Computed values

At the r2SCAN+rVV10 level, monoclinic Br6 Rb1 Sb1 (#15) shows a unit cell volume (32 atoms) of 1031 Å³ and a volume per atom of 32.23 Å³. According to r2SCAN+rVV10, cubic As1 Tc2 W1 (#225) has a unit cell volume (16 atoms) of 232.8 Å³ and a volume per atom of 14.55 Å³.